First-principles data

Task: estimate the r2SCAN+rVV10 result for Bi4Ca3 (Cmcm).
Answer: energy above the hull (EAH) 48 meV per atom, cohesive energy per atom 3.17 eV atom⁻¹, electronic density of states at the Fermi level N(EF) 0.38 per eV per atom, bare linear specific-heat coefficient γb 6.23 mJ/(mol K²), mass density 7.11 g cm⁻³ and formation enthalpy with spin-orbit coupling -0.756 eV atom⁻¹

Q: What does harmonic phonons in HSE06 (as a correction to r2SCAN's) give for Zn2TeS (P-4m2)?
A: The phonon entropy at 298 K calculated with the HSE06 hybrid functional is 142.8 J/(mol K), the isochoric phonon heat capacity at 298 K (harmonic, HSE06 hybrid functional) is 94.0 J/(mol K), the ω_upper/ω_lower of the lowest phonon gap (HSE06, 1 if none) is 1.15, the ω_max(Γ) (HSE06, no LO-TO splitting) is 260 cm⁻¹, the HSE06 imaginary soft-mode frequency (most negative value, 0 if none) is 0 cm⁻¹ and the minimum Γ-point optical mode frequency with the HSE06 hybrid functional (imaginary modes negative) is 72 cm⁻¹.